- HfCs2Cl4Br2 [No. 139]: TM volume 31 Å³/atom
- BiLiS2 [No. 141]: DFT (r2SCAN) volume 22 Å³/atom